First-principles data

| crystal | symmetry | functional | mean interband ε2 from 800 to 2500 nm |
|---|---|---|---|
| Sr2Pd2Au15 | R-3m | r²SCAN | 24 |